{"compound": "K4Nb3SbO12", "space_group": "R-3m", "method": "r²SCAN", "net magnetization [μB/atom]": 0.0}
{"compound": "Y2HgSe4", "space_group": "Fd-3m", "method": "r²SCAN+rVV10", "net magnetization [μB/atom]": 0.0}
{"compound": "Zr3Bi2Sb", "space_group": "Cmcm", "method": "r²SCAN+rVV10", "net magnetization [μB/atom]": 0.0}
{"compound": "V2Be3Si", "space_group": "Cmcm", "method": "r²SCAN", "net magnetization [μB/atom]": 0.0}